Simulation summary

Crystal; Symmetry; Functional; Direction-averaged hole mass from HSE06 [m0]
SrS3; Pc; HSE06 with spin-orbit coupling where it matters, averaged at 300 K, over all directions; 1.00